Simulation summary

r2SCAN + SOC predicts that n-type carriers in ordered Sr$_{0.5}$Ca$_{0.5}$Te (R-3m, no. 166) has a thermoelectric power (TEP) at 600 K with doping of 1e+18 per cubic centimetre of -575 μV/K, a thermoelectric power (TEP) at 600 K with doping of 1e+19 per cubic centimetre of -378 μV/K, a thermoelectric power (TEP) at 600 K with doping of 1e+20 per cubic centimetre of -190 μV/K and a thermoelectric power (TEP) at 600 K with doping of 1e+21 per cubic centimetre of -58 μV/K. r2SCAN predicts that Pd$_{2}$Si$_{3}$ (P6$_{3}$/mmc, no. 194) has a modulus of elasticity in shear of 39 GPa. r2SCAN gives RhPt$_{3}$Cu$_{2}$ (P4/mmm, no. 123) a rhodium 4d density of states at the Fermi energy per eV per rhodium atom of 1.40, a platinum 5d density of states at the Fermi energy per eV per platinum atom of 0.74 and a copper 3d density of states at the Fermi energy per eV per copper atom of 0.33. r2SCAN predicts that the Mössbauer signal from 193Ir nuclei in Cr$_{2}$IrB$_{2}$ (Pnnm, no. 58) has an Ir isomer shift δ (vs. Ir metal) of 0.87 mm/s.